We ran DFT-r2SCAN on TaPd6Ag (P4/mmm) and found that its E_form is -0.33 eV per atom.